We ran r²SCAN on a (100) slab of Zr₄N₃ (I4/mmm) (Zr₄N₃-terminated, with Zr₄N₃ beneath) and found that its direction-averaged surface stress (tensile positive) is 3.8 N/m.

We ran r²SCAN+U+rVV10 shifted to the HSE06 gap on Cs2SrCrI6 (C2/m) and found that its calculated energy difference ΔE (absorption onset minus band gap) is 0.10 eV, its optical absorption edge at 10 μm⁻¹ (direct transitions only) is 5.11 eV, its coefficient of direct absorption for 589 nm light is 0.00 per μm and its ideal PCE at 0.5 μm absorber thickness (direct transitions only) is 5.9 %.